First-principles data

formula & symmetry & method & frequency of the highest optical mode at the Γ point (LO–TO splitting included) [cm⁻¹] & highest principal index of refraction \\
\hline
monoclinic SnCrRbS$_4$ & Pm & r2SCAN+rVV10, with PBEsol+U's ε∞ & 368 & 2.71 \\